First-principles data

Ni2Rh3Pt4 (C2/m) / r2SCAN meta-GGA / total magnetic moment 5.47 μB per formula unit
Heusler Co2MnGa / HISS / total magnetic moment 7.77 μB per formula unit
Sr5Bi2O2 (P4/mmm) / r2SCAN+rVV10 / total magnetic moment 0.00 μB per formula unit
Na3UF8 (I4/mmm) / r2SCAN meta-GGA (remark: the magnetic order is undecided) / total magnetic moment 1.00 μB per formula unit
Fe5B2P (I4/mcm) / r2SCAN meta-GGA / total magnetic moment 11.11 μB per formula unit
SrCaO2 (P4/mmm) / r2SCAN meta-GGA / total magnetic moment 0.00 μB per formula unit
K3PtO2 (C2/m) / r2SCAN meta-GGA (remark: the magnetic order is undecided) / total magnetic moment 1.00 μB per formula unit
Fe2Co3In (C2/m) / GGA-PBEsol (remark: another spin order may be lower) / total magnetic moment 9.66 μB per formula unit